First-principles data

Task: estimate the r²SCAN result for Gd₃Sb₅O₁₂ in I4̄3m, cubic.
Answer: shear modulus 44.9 GPa, Young's modulus 110 GPa, Poisson's ratio 0.23, crystallographic density Dx 6.55 g cm⁻³, bulk modulus 68.3 GPa and AU 0.08

Q: What does r2SCAN+rVV10 give for Ba2In2Bi2Sb in C2/m?
A: The mean Bader basin volume V_Bader of Ba is 30.0 Å^3, the mean Bader basin volume V_Bader of In is 28.9 Å^3, the mean Bader basin volume V_Bader of Bi is 43.0 Å^3 and the mean Bader basin volume V_Bader of Sb is 42.0 Å^3.

Q: What does r²SCAN give for BaSr₂PbF₈ in R3̄m, rhombohedral?
A: The total magnetic moment per atom is 0.0 μB/atom.

Task: estimate the r2SCAN+rVV10 result for CrTeSe in C2/m, monoclinic.
Answer: theoretical E_gap 0.0 eV

Q: What does r2SCAN+rVV10 give for amorphous B80H20 at 1.748 g/cm³ (remark: a learned potential made the glass; the alloy has partly unmixed)?
A: The P is -1.8 GPa.

Q: What does r²SCAN give for Sc₅Zr₅Ge₆ in Amm2, orthorhombic?
A: The Sc 3d electron count per atom (filled states) is 1.9, the mean energy of the filled scandium 3d states measured from the Fermi level is -1.86 eV, the Zr 4d electron count per atom (filled states) is 3.0, the mean energy of the filled zirconium 4d states measured from the Fermi level is -1.82 eV, the Ge 4s electron count per atom (filled states) is 1.4 and the mean energy of the filled germanium 4s states measured from the Fermi level is -8.88 eV.

Q: What does r2SCAN with spin–orbit coupling give for NbNi₁₂Ga₃ in P4/mmm, tetragonal?
A: The spin magnetization μ₀M is 0.12 T.

Q: What does r²SCAN give for ZrTaC in Pmmn?
A: The D(EF) is 0.48 per eV per atom.

Q: What does MACE-MPA-0 (machine-learned potential) give for SrCa₂Te₃ in C2/c, monoclinic?
A: The shear sound speed (polycrystalline) is 2.261 km/s and the elastic Debye temperature θD is 228.9 K.

Task: estimate the r²SCAN result for Ba₇Ru₄O₁₅Br₂ in R3̄m, rhombohedral.
Answer: Vzz at the Br nucleus 0.01 ×10²¹ V/m²

Q: What does r²SCAN give for half-Heusler NbRuSb in F-43m (remark: signs depend on the cell's orientation)?
A: The electro-optical coefficient r41 is -1.98 pm/V.

Task: estimate the r²SCAN result for CaLaAg₂ in P4/mmm, tetragonal.
Answer: Vzz at the Ca nucleus 0.04 ×10²¹ V/m², ηQ(Ca) 0.00, absolute value of eQV_zz/h at the calcium nucleus 0.041 MHz, position of the highest-frequency peak in the calcium NQR spectrum 0.009 MHz, Vzz at the La nucleus -5.26 ×10²¹ V/m² and ηQ(La) 0.00

Q: What does r2SCAN+rVV10 with HSE06 band edges give for Zr on Bi's site in BiO(IO3) in Pca21?
A: The no-phonon line energy for hole trapping by the defect in charge state -1 is 1.90 eV, the Franck-Condon shift dFC for capture of a hole by a center of charge -1 is 0.80 eV, the mean phonon energy of the q → q + 1 hole-capture transition with q = -1 is 47 meV, the lower bound to the Huang-Rhys S factor for hole capture at a centre in charge state -1 is 16.8, the classical barrier for nonradiative hole capture in charge state -1 is 0.38 eV and the luminescence band maximum for radiative capture of a hole by the defect with charge -1 is 1.11 eV.

Q: What does rev-vdW-DF2 give for ordered Sn₀.₅Ge₀.₅Bi₂Te₄ in Cm, monoclinic (-1.5% uniaxial deformation along [010])?
A: The average volume per atom is 33 A^3/atom.

Q: What does HSE06 with spin–orbit coupling give for Ca₂ZnBi₂ in Cmc2₁, orthorhombic?
A: The relaxation-time-normalized electrical conductivity of the undoped crystal parallel to the a axis at room temperature is 6.7 ×10¹⁸ per Ω m s, the relaxation-time-normalized electrical conductivity of the undoped crystal parallel to the a axis at 600 K is 9.5 ×10¹⁸ per Ω m s, the relaxation-time-normalized electrical conductivity of the undoped crystal parallel to the a axis at 900 K is 13 ×10¹⁸ per Ω m s, the intrinsic b-axis conductivity normalised by the relaxation time τ at room temperature is 2.9 ×10¹⁸ per Ω m s, the intrinsic b-axis conductivity normalised by the relaxation time τ at 600 K is 3.9 ×10¹⁸ per Ω m s and the intrinsic b-axis conductivity normalised by the relaxation time τ at 900 K is 5.1 ×10¹⁸ per Ω m s.

Task: estimate the r2SCAN+rVV10 result for dinickel silicide (001) [Pnma] grown on cobalt monosilicide (110) [P2₁3].
Answer: work of separation 3.72 J/m², shortest interatomic distance across the interface 2.21 Å and junction contact potential -0.592 eV